DFT results

Crystal & Space group & Case & Theory & Remark & Result \\
\hline
Ga$_{2}$S$_{3}$ & Cmc2$_{1}$ & T/K = 300 & r2SCAN+rVV10 & - & size of cubic forces relative to harmonic forces in per cent for classical thermal motion 16; percent 4-phonon contribution to τ⁻¹ of heat-carrying phonons 6; coherence contribution to lattice thermal conductivity in percent 5 \\
Mn$_{2}$CoS$_{2}$O$_{4}$ & Cm & -1.6% uniaxial deformation along [010] & rVV10 & - & magnetic moment per atom 0.58 μB/atom \\
Nb$_{4}$N$_{5}$ & I4/m & +1.5% uniaxial deformation along [100] & PBEsol+DMFT & - & maximum PM-phase persistent d-shell moment 0.041 μB; max. instantaneous d moment 1.553 μB; quasiparticle mass enhancement 1.073 \\
KVSbI6 & P312 & - & r2SCAN+U+rVV10 shifted to the HSE06 gap & - & refractive index perpendicular to the c axis at 589 nm 2.53; n$_{c}$(589 nm) 2.39 \\
Ir(111) (Fm$\bar{3}$m) grown on SrZn$_{2}$P$_{2}$(0001) (P$\bar{3}$m1) & - & - & r2SCAN+rVV10 & - & shortest nearest-neighbour distance across the interface 2.43 Å; interface dipole potential step ΔV 1.51 eV \\
Re$_{5}$Ni & P4/mmm & - & TM & doubtful: it includes the strain energy of another functional's geometry & E$_{f}$ 0.11 eV/atom \\
CaZrGeO$_{5}$ & P$\bar{1}$ & - & r²SCAN & - & bulk elastic modulus 111 GPa \\
IrPt3Sn4 & P2/m & - & r²SCAN & - & free-carrier plasma energy without interband screening 6.57 eV; minimum unscreened plasma energy over polarizations 5.27 eV; lowest plasmon energy 15.09 eV; localised surface plasmon Q factor (−ε$_{1}$/ε$_{2}$) for 633 nm light 0.70; total solar absorptance of an opaque surface 36 %; daylight transmission at 10 nm thickness 37 % \\
Li$_{4}$Co$_{3}$IrTe$_{8}$ & R$\bar{3}$m & - & SevenNet-l3i5 (machine-learned potential) & - & mean atomic volume 26.1 Å³ per atom \\
ZnGeN$_{2}$ & Pca2$_{1}$ & (010) face & r²SCAN & - & E$_{surf}$ 1.82 J/m² \\
C$_{8}$H$_{19}$N$_{3}$O$_{2}$SSn$_{2}$ & P$\bar{1}$ & - & r2SCAN+rVV10 & - & ΔE$_{hull}$ 192 meV atom⁻¹; cohesive energy (E$_{coh}$) 4.11 eV/atom; D$_{calc}$ 2.12 g/cm³; ΔH$_{f}$ (incl. SOC) -0.221 eV/atom \\
Fe2CoGaC & P2/m & - & r²SCAN & - & unit cell dimension a 3.785 Å; b-axis lattice constant 3.784 Å; cell parameter along the c axis 3.786 Å \\
Sc$_{2}$Si$_{9}$B$_{36}$C & Cm & (20$\bar{1}$) face, half a layer of Sc termination above Si$_{3}$B$_{3}$C, from the bulk band edges & r²SCAN & - & E$_{vac}$ − E$_{CBM}$ 4.31 eV \\
Sc$_{3}$Pd$_{3}$In$_{2}$Sn & Amm2 & - & r²SCAN & - & bulk elastic modulus 109 GPa \\
Li$_{5}$TaO$_{5}$ & C2/m & H$_{\mathrm{i}}$, at the allowed chemical potentials that minimize its formation energy & r2SCAN with HSE06 band edges & - & E$_{f}$(q = +1, E$_{F}$ = E$_{VBM}$) -1.90 eV; E$_{f}$(q = -1, E$_{F}$ = E$_{VBM}$) 4.46 eV \\
Ba$_{2}$Sn$_{3}$PbO$_{6}$ & P1 & - & PBEsol & - & aggregate shear-wave velocity V$_{S}$ 1.695 km/s; θ$_{D}$ from the mean sound velocity 205.5 K \\
La6Si7Br3 & Pmmn & - & r²SCAN & - & partial DOS of La 5d states at E$_{F}$ per eV and La atom 0.36; partial DOS of La 4f states at E$_{F}$ per eV and La atom 0.066; partial DOS of Si 3p states at E$_{F}$ per eV and Si atom 0.14; partial DOS of Br 4p states at E$_{F}$ per eV and Br atom 0.016 \\
Ca$_{3}$WN$_{4}$ & Pnma & - & r²SCAN & - & ⟨V$_{Bader}$⟩(Ca) 12.7 Å^3; ⟨V$_{Bader}$⟩(W) 12.8 Å^3; ⟨V$_{Bader}$⟩(N) 18.3 Å^3 \\
wurtzite GaN & P63mc & As on N's site next to Zn on Ga's site & HSE06 & As_N–Zn_Ga can rearrange into a lower defect & metastable (+/2+) double donor level above the valence band 0.18 eV; metastable (+/2+) double donor level below the conduction band 3.02 eV \\
Sr$_{4}$Fe$_{3}$InO$_{12}$ & Im$\bar{3}$m & - & HSE06 & - & calculated spin-resolved band gap (one channel) 2.48 eV \\
BaPdBi$_{2}$ & Cmmm & - & r2SCAN+rVV10 & - & NN Pd–Bi separation 2.79 Å; NN Ba–Pd separation 3.12 Å \\
NiPt(BO$_{3}$)$_{2}$ & R$\bar{3}$ & T/K = 300 & r2SCAN+U & - & phonon frequency at 50% of cumulative κ$_{lat}$ (grain size 100 nm) 117 1/cm; phonon frequency at 90% of cumulative κ$_{lat}$ (grain size 100 nm) 271 1/cm \\
InFeF$_{6}$ & P$\bar{1}$ & -1.5% [11$\bar{2}$0] uniaxial strain, lateral dimensions fixed & HSE06 & - & average nearest-neighbor distance ⟨d$_{NN}$⟩ 1.949 Å; minimum distance from F to its nearest neighbors 1.929 Å; maximum first-shell bond length around fluorine 2.080 Å \\
LaAg$_{2}$CuF$_{8}$ & P$\bar{1}$ & - & r²SCAN & - & elastic constant C$_{45}$ -6.9 GPa; elastic constant C$_{46}$ -3.5 GPa; elastic constant C$_{56}$ 0.7 GPa \\